DFT results

* Pd6Cu2Zn (Fmmm): r2SCAN+rVV10 calculated E_gap 0.00 eV
* Ba6Te3SeS2 (C2/m), F atom occupying a S lattice site (FS), at the chemical potential limit most favorable to the defect: r2SCAN+rVV10 with HSE06 band edges formation energy (EF = Eg/2) -0.21 eV
* K4AsBr (I41/amd): r2SCAN + SOC spin splitting of the valence band 0.00 meV, spin-splitting coefficient αVB 0.00 eV Å, conduction band spin-splitting energy 0.00 meV, spin-splitting parameter α of the conduction band 0.00 eV Å
* La2ZrPt4Ge3 (P-4m2): DFT-r2SCAN reflectivity at 450 nm 45 %, reflectivity at 550 nm 41 %, reflectivity at 633 nm 45 %, reflectivity at 650 nm 46 %
* CsRbMnBr4 (P21/m): r2SCAN+U+rVV10 ΘCW -3.9 K
* Li2BaMg2Ge2 (R-3m): DFT-r2SCAN maximum ρλ over the transport axes 336 ×10⁻¹⁶ Ω m²
* RbCm2F8 (C2/m): DFT-HSE06 calculated E_gap 0.00 eV
* Ca3BN3 (P4/mmm), free carriers (electrons): HSE06 + SOC maximum PF/τ at 300 K 2.6 ×10¹⁰ W/(m K² s), maximum PF/τ at 600 K 8.1 ×10¹⁰ W/(m K² s), maximum PF/τ at 900 K 19 ×10¹⁰ W/(m K² s)
* BaPd3Te2 (C2/m): DFT-r2SCAN real permittivity ε′ at 633 nm 7.6, imaginary part of the dielectric function at 633 nm 5.1
* AgCuBr6 (P312): PBEsol+SOC near-Fermi-level density of states (DOS, window half-width ≈ 0.2 eV) 1.297 states/eV per atom
* AlOCl (Pca21): r2SCAN+rVV10 upper bound on the polarization switching barrier 126 meV/atom, polar well depth ΔE per atom (upper bound) 56.3 meV/atom, upper bound on the theoretical polarization switching field 60.7 MV/cm, energy of the nonpolar reference structure relative to the polar phase 110 meV/atom
* Ba2PdH4 (I4/mmm): r2SCAN0+SOC mean atomic volume 17.9 Å³/atom
* CsAgNpS3 (Cmcm): r2SCAN+rVV10 vibrational contribution to the free energy at 50 K 28 meV/atom, vibrational contribution to the free energy at 100 K 22 meV/atom, vibrational contribution to the free energy at 200 K -1 meV/atom, vibrational contribution to the free energy at 298 K -35 meV/atom, vibrational contribution to the free energy at 600 K -182 meV/atom, vibrational contribution to the free energy at 1000 K -436 meV/atom
* Ti15S28 (P321): r2SCAN+rVV10 barrier height for layer gliding 0.07 meV/Å^2, sliding barrier ΔE_slide (larger value if there are two inequivalent gaps) 0.07 meV/Å^2
* MnP-type IrSi(111) surface: DFT-r2SCAN specific surface energy 2.06 J/m2
* PtNiAl2 (P4/mmm): DFT-PBEsol formation energy per atom -0.81 eV atom⁻¹
* IrCl6F2 (P21/c): r2SCAN+rVV10 mean net atomic charge of Ir from Bader analysis 1.61 e, mean net atomic charge of Cl from Bader analysis -0.08 e, mean net atomic charge of F from Bader analysis -0.58 e
* Ti2Pt3Si4 (Cmce): DFT-r2SCAN interband ε2 at 3 eV 15, interband ε2 at 5 eV 11
* PrZn3 (Pnma): DFT-r2SCAN highest phonon energy ħω_max 25 meV
* thortveitite-type Sc2Si2O7, Si vacancy (VSi), at the chemical potential limit most favorable to the defect: r2SCAN with HSE06 band edges (remark: further charges may be stable) formation energy at the VBM for charge state +2 2.67 eV, formation energy at the VBM for charge state +1 4.16 eV, formation energy at the VBM for charge state 0 6.56 eV, formation energy at the VBM for charge state -1 9.64 eV, formation energy at the VBM for charge state -2 12.61 eV, formation energy at the VBM for charge state -3 15.88 eV
* La2ThFe3Co10Ni2 (C2): DFT-r2SCAN ρ 8.70 g/cc, formation energy ΔEcp relative to the most competing phases 148 meV/atom, atomisation energy per atom 4.70 eV atom⁻¹, electronic DOS g(EF) 0.73 per eV per atom
* LaAg2Pb2 (I4/mmm): revTPSS near-Fermi-level density of states (DOS, window half-width ≈ 0.2 eV) 0.287 states/eV per atom
* InNbO4 (P2/c), interstitial H: DFT-HSE06 (remark: further charges may be stable) zero-phonon line for hole capture in charge state 0 4.30 eV, lattice reorganization energy λ (h⁺ capture, initial q = 0) 0.94 eV, mean energy of the phonons coupled to hole capture by a centre of charge 0 84 meV, lower-bound estimate of the Huang–Rhys parameter S for hole trapping in charge state 0 11.1, classical activation energy for non-radiative capture of a hole by the defect with charge 0 3.00 eV, emission peak energy for radiative hole capture in charge state 0 3.36 eV
* CdFe3(CO3)4 (P1): r2SCAN+U hull distance 26 meV/atom, ρ 4.11 g/cc
* RbInSnCl6 (P312): r2SCAN+rVV10 me* (DOS) 1.1 m_e, effective density of states in the conduction band at 300 K 2.8e+19 cm⁻³, energy separation between the two lowest conduction bands 0.85 eV, effective mass of a hole (m*h) 9.7 m_e, m*_DOS,h 9.9 m_e, NV (300 K) 7.8e+20 cm⁻³
* KCdSb (P4/nmm), calculated at 300 K: r2SCAN+rVV10 median free path of the heat carriers 16 nm, median velocity of the phonons responsible for heat conduction 1.5 km s⁻¹, median τ of heat-carrying phonons 9.1 ps
* KNaGdNbO5 (P4/nmm): DFT-r2SCAN magnitude of the Na quadrupole coupling constant 1.90 MHz, highest NQR transition frequency for Na 0.952 MHz, Vzz(Gd) 3.68 ×10²¹ V/m², Gd quadrupolar asymmetry parameter ηQ 0.00, magnitude of the Gd quadrupole coupling constant 113 MHz, highest NQR transition frequency for Gd 56.6 MHz
* LaSc2Al3 (P4/mmm): DFT-r2SCAN bare conduction-electron plasma energy Ep 3.27 eV, lowest principal unscreened plasma frequency 2.09 eV, position of the lowest plasmon resonance 13.36 eV, plasmonic quality factor −ε1/ε2 at 633 nm 0.12, solar absorptivity of the opaque material 40 %, daylight transmittance of a 10 nm film 18 %
* YNiSb(100)/CuAlTe2(001) heterojunction: r2SCAN+rVV10 with HSE06 band edges band offset VBM(YNiSb) − VBM(CuAlTe2) 0.09 eV, band offset CBM(YNiSb) − CBM(CuAlTe2) -1.62 eV
* LiCa2InCl6 (R3): r2SCAN+rVV10 mean atomic volume 26.5 Å³/atom
* Nb2CoSi2 (C2/m): DFT-r2SCAN compression modulus 210 GPa
* LuBi2O4At (P4/mmm), Mg substituting for Bi, 1 in 8: DFT-r2SCAN substitution energy E_sub -1.85 eV